Simulation summary

At the r2SCAN+rVV10 level, tetragonal ZrO2(100) on olivine-type BeAl2O4(101) shows a work of separation of 2.55 J/m², a shortest distance across of 1.56 Å and an interface dipole of 0.32 eV.

At the r2SCAN+rVV10 level, I41/amd Mg2NF(001) on Pm-3m KMnF3(100) shows a work of separation of 1.83 J/m², a shortest distance across of 2.02 Å and an interface dipole of -0.579 eV.

According to r2SCAN+rVV10, tetragonal Ta2Si(211) on zinc-blende ZnTe(100) (remark: this method failed a lab check: work of separation) has a work of separation of 1.79 J/m².

According to r2SCAN+rVV10, antiperovskite Ti3AlN(110) on orthorhombic Ag2SiO3(001) (remark: this method failed a lab check: work of separation) has a work of separation of 3.97 J/m².